DFT results

Within SevenNet-0 (machine-learned potential), Mo5Ru (space group P4/mmm) is found to have a volume of 15.6 Å³ per atom.